When Hf3V2C4N [R3m] is calculated with MACE-MPA-0 (machine-learned potential), the unit cell volume (hexagonal axes, 30 atoms) is 332.8 Å³.
When TiWRhAl3 [Amm2] is calculated with GAM, the volume of the unit cell (12 atoms) is 177.7 Å³ and the volume per atom is 14.81 Å³.
When Cs2HgInBi2 [Ibam] is calculated with r2SCAN+rVV10, the conventional cell volume is 967.0 Å³ and the number of atoms in the cell is 24.
When TiCoSi [Pnma] is calculated with DFT (LDA), the cell volume is 147.6 Å³, the number of formula units Z is 4 and the volume per atom is 12.30 Å³.
We ran DFT-PBE on beta-MoB2 [R-3m] and found that its cell volume V (hexagonal axes) is 165.1 Å³, its number of atoms in the cell is 18 and its volume per atom is 9.172 Å³.
When TlMgBiBr6 [P312] is calculated with DFT-PBEsol, the volume of the unit cell is 310.6 Å³ and the number of atoms in the cell is 9.
We ran BEEF-vdW on Ta3As2 [P4/m] and found that its unit-cell volume (20 atoms) is 345.4 Å³.
We ran DFT-r2SCAN on SiGe [P63/mmc] and found that its unit cell volume is 71.14 Å³ and its number of formula units Z is 2.
We ran r2SCAN+rVV10 on Ta2W2Mo [I4mm] and found that its conventional cell volume is 164.4 Å³, its number of atoms in the cell is 10 and its volume per atom is 16.44 Å³.
When Sb5As3Se12 [Pm] is calculated with rev-vdW-DF2, the unit cell volume is 527.7 Å³ and the number of atoms in the cell is 20.
When AlAsSiSe [P3m1] is calculated with optB88-vdW, the cell volume (Z = 1) is 98.12 Å³.
When CaMg3Zn [I4mm] is calculated with DFT-PBEsol, the cell volume (10 atoms) is 245.0 Å³ and the volume per atom is 24.50 Å³.
When MnP-type FeAs is calculated with DFT-PBE, the unit-cell volume (8 atoms) is 108.2 Å³.
We ran MACE-MPA-0 (machine-learned potential) on vacancy-ordered double perovskite Rb2PtBr6 [Fm-3m] and found that its cell volume V (Z = 4) is 1287 Å³ and its volume per atom is 35.76 Å³.
When Sr7MnRu8F48 [P1] is calculated with DFT-r2SCAN, the unit cell volume is 831.4 Å³ and the number of atoms in the cell is 64.
When Sr2Zn3Al5 [P-4m2] is calculated with r2SCAN-L, the unit-cell volume is 208.3 Å³ and the number of formula units Z is 1.